When a vacant O site in monoclinic Ga2O7Si2 in P21/c (crystallographic site 4e, x/a = 0.3, y/b = 0.51, z/c = 0.15) is calculated with r2SCAN with HSE06 band edges (remark: further charges may be stable), the (0/2+) thermodynamic transition level above the valence band edge is 3.27 eV and the (0/2+) thermodynamic transition level below the conduction band edge is 2.56 eV.
When substitutional Mg on the Ga site in trigonal Ag2GaInO4 in P-3m1 is calculated with r2SCAN with HSE06 band edges, the acceptor ionization energy (-/0) is 0.17 eV and the (-/0) thermodynamic transition level below the conduction band edge is 1.58 eV.
We ran hybrid DFT (HSE06) on Si vacancy in Cu2MgSiSe4 in Pmn21 (remark: further charges may be stable) and found that its (3-/2-) thermodynamic transition level above the valence band edge is 1.67 eV, its (3-/2-) thermodynamic transition level below the conduction band edge is 0.50 eV, its (4-/3-) thermodynamic transition level above the valence band edge is 2.11 eV and its (4-/3-) thermodynamic transition level below the conduction band edge is 0.07 eV.
We ran r2SCAN+rVV10 with HSE06 band edges on substitutional Zr on the La site in orthorhombic La2MgTe5Zn in Cmc21 (site at 0 0.13 0.38, multiplicity 4, Wyckoff letter a) and found that its (0/+) thermodynamic transition level above the valence band edge is 0.98 eV and its donor ionization energy (0/+) is 0.39 eV.
We ran hybrid DFT (HSE06) on a Bi interstitial in orthorhombic BiO4Sc in Cmmm (remark: further charges may be stable) and found that its (3+/5+) thermodynamic transition level above the valence band edge is 0.80 eV, its (3+/5+) thermodynamic transition level below the conduction band edge is 0.94 eV, its (2+/3+) thermodynamic transition level above the valence band edge is 1.64 eV, its (2+/3+) thermodynamic transition level below the conduction band edge is 0.11 eV, its (+/2+) thermodynamic transition level above the valence band edge is 1.70 eV and its (+/2+) thermodynamic transition level below the conduction band edge is 0.05 eV.
When O vacancy in amorphous ZnSnO3 (mean over sites) is calculated with hybrid DFT (HSE06) (remark: this method failed its lab check; a learned potential made the glass; only 1 of 6 sites gave a value), the acceptor ionization energy (-/0) is 3.67 eV, the (-/0) thermodynamic transition level below the conduction band edge is -1.01 eV, the (2-/-) thermodynamic transition level above the valence band edge is 2.87 eV and the (2-/-) thermodynamic transition level below the conduction band edge is -0.20 eV.
We ran hybrid DFT (HSE06) on interstitial H in Ga3AlP4 in I-42m and found that its (-/+) thermodynamic transition level above the valence band edge is 1.31 eV and its (-/+) thermodynamic transition level below the conduction band edge is 0.98 eV.
We ran DD-RSH-CAM on P on In's site in chalcopyrite InGaP2 in I-42d and found that its (+/2+) thermodynamic transition level above the valence band edge is 0.93 eV, its (+/2+) thermodynamic transition level below the conduction band edge is 1.10 eV, its (0/+) thermodynamic transition level above the valence band edge is 1.23 eV, its donor ionization energy (0/+) is 0.81 eV, its acceptor ionization energy (-/0) is 1.83 eV and its (-/0) thermodynamic transition level below the conduction band edge is 0.20 eV.
When a C interstitial in hexagonal Al3BC3 in P63cm is calculated with r2SCAN with HSE06 band edges, the (+/2+) thermodynamic transition level above the valence band edge is 0.48 eV, the (+/2+) thermodynamic transition level below the conduction band edge is 2.09 eV, the (2-/+) thermodynamic transition level above the valence band edge is 1.28 eV and the (2-/+) thermodynamic transition level below the conduction band edge is 1.29 eV.
We ran r2SCAN+rVV10 with HSE06 band edges on a vacant Cd site in tetragonal CdMg3Te4 in P-4m2 (remark: further charges may be stable) and found that its (2-/-) thermodynamic transition level above the valence band edge is 1.45 eV and its (2-/-) thermodynamic transition level below the conduction band edge is 1.32 eV.
When a P interstitial in orthorhombic AlP3Sr3 in Cmce is calculated with r2SCAN+rVV10 with HSE06 band edges, the (2+/3+) thermodynamic transition level above the valence band edge is 0.36 eV, the (2+/3+) thermodynamic transition level below the conduction band edge is 1.43 eV, the (+/2+) thermodynamic transition level above the valence band edge is 0.46 eV, the (+/2+) thermodynamic transition level below the conduction band edge is 1.33 eV, the (0/+) thermodynamic transition level above the valence band edge is 0.60 eV and the donor ionization energy (0/+) is 1.19 eV.
We ran PBE0 on a pair made of substitutional Y on the Ca site and an interstitial H atom in alpha-CaF2 (remark: Y_Ca–H_i(+2) is lower with its parts further apart) and found that its (0/2+) thermodynamic transition level above the valence band edge is 5.78 eV.